First-principles data

Calculations on a film of t-ZrO2 (100) (distorted by relaxation) on IrO2 (100) with r²SCAN+rVV10 (remark: this method missed its lab check) yield an electronic permittivity of the film along the normal of 5.26.